DFT results

We ran r²SCAN on Co12ScB6 (R-3m) and found that its magnetisation is 0.63 T and its spin polarisation at Fermi level is -39 %. We ran r2SCAN+rVV10 on Pu2MgRb2S6 (C2/m) and found that its magnetisation is 0.30 T. We ran r²SCAN on Np2ScLi3Se6 (C2/m) and found that its magnetisation is 0.33 T. We ran r2SCAN+rVV10 on Rb2CoFeS4 (Fddd) and found that its magnetisation is 0.057 T and its spin polarisation at Fermi level is 100 %. We ran r²SCAN on Li3CeY2Se6 (C2/m) and found that its magnetisation is 0.041 T. We ran r²SCAN on Co21Ge2B6 (Fm-3m) and found that its magnetisation is 1.03 T and its spin polarisation at Fermi level is -48 %. Experiment gives Co21Ge2B6 (Fm-3m) a saturation moment per atom of 0.406 μB (tau (Cr23C6 type), per Co atom, extrapolated to 0 K and infinite field). When AcAl2CrO6 (C2/c) is calculated with r2SCAN+U, the magnetisation is 0.29 T. When MnEuBaS3 (Cmcm) is calculated with r2SCAN+rVV10, the magnetisation is 0.15 T and the spin polarisation at Fermi level is 100 %. We ran r2SCAN+U on MnAg2F6 (P42/mnm) and found that its magnetisation is 0.27 T. We ran r²SCAN on SnAl3Y4 (Pmm2) and found that its magnetisation is 0.066 T and its spin polarisation at Fermi level is 3 %. When LaYBi (P4/nmm) is calculated with r2SCAN+rVV10, the magnetisation is 0.012 T and the spin polarisation at Fermi level is -43 %. When CaCo2In3 (Cmcm) is calculated with r²SCAN, the magnetisation is 0.29 T and the spin polarisation at Fermi level is -2 %. We ran r2SCAN+U on Nb2CoCa2O8 (C2/c) and found that its magnetisation is 0.22 T. We ran r2SCAN+rVV10 on V3Te4Se2 (C2/m) and found that its magnetisation is 0.24 T and its spin polarisation at Fermi level is 31 %. When Pd6FeV (P4/mmm) is calculated with r²SCAN, the magnetisation is 0.60 T and the spin polarisation at Fermi level is 17 %. We ran r²SCAN on Cr3NiP2 (Pmc21) and found that its magnetisation is 0.22 T and its spin polarisation at Fermi level is 30 %.